DFT results

Task: estimate the r²SCAN+rVV10 with HSE06 band edges result for substitutional Li on the Pb site in orthorhombic Na2PbI4 [Cmmm, no. 65] (remark: further charges may be stable).
Answer: luminescence band width at 300 K for capture of an electron by the defect with charge 0 0.56 eV

Q: What does HSE06 give for SrPd2Sb [R-3m]?
A: The minimum optical phonon frequency ω_min at the Γ point (imaginary modes negative) is 52.54 1/cm.

Q: What does r²SCAN give for tetragonal Rh5CuZn2B2 [P4/mbm, no. 127]?
A: The Rh 4d PDOS per atom integrated over occupied states is 8.4, the rhodium 4d band centre (filled states only, Fermi level at zero) is -2.73 eV, the Cu 3d PDOS per atom integrated over occupied states is 9.7, the copper 3d band centre (filled states only, Fermi level at zero) is -2.55 eV, the Zn 3d PDOS per atom integrated over occupied states is 10 and the zinc 3d band centre (filled states only, Fermi level at zero) is -7.08 eV.

Task: estimate the HSE06 result for a (100) slab of cubic Al4SbAs3 [P-43m, no. 215] (terminated by a half-occupied layer of Al over 2 As, from the bulk band edges).
Answer: E_vac − E_CBM 4.49 eV

Task: estimate the r²SCAN result for cubic Hf6PtBi [Pm-3, no. 200].
Answer: CIELAB lightness L* 83, CIELAB a* 2, colour coordinate b* 11 and chroma (C*_ab) 12

Q: What does r²SCAN give for monoclinic EuCuScS3 [P2_1/m, no. 11]?
A: The minimum copper–sulfur bond distance d_min is 2.29 Å, the minimum scandium–sulfur bond distance d_min is 2.58 Å and the minimum europium–sulfur bond distance d_min is 2.92 Å.

Task: estimate the r²SCAN+rVV10 result for tetragonal Li2InAlTe4 [I-4, no. 82].
Answer: absolute value of the nuclear quadrupole coupling constant of aluminum 0.824 MHz, highest nuclear quadrupole resonance frequency of aluminum 0.247 MHz, electric field gradient V_zz at Te -32.4 ×10²¹ V/m² and tellurium electric field gradient (EFG) asymmetry parameter 0.82

Q: What does r²SCAN give for orthorhombic CsSnF3 [Pnma, no. 62]?
A: The mean vibrational wavenumber of the Cs sublattice is 60 1/cm, the mean vibrational wavenumber of the Sn sublattice is 124 1/cm and the mean vibrational wavenumber of the F sublattice is 219 1/cm.